DFT results

r²SCAN gives Ba₂NpO₅ (No. 15) a net moment of 0.00 μB/formula unit.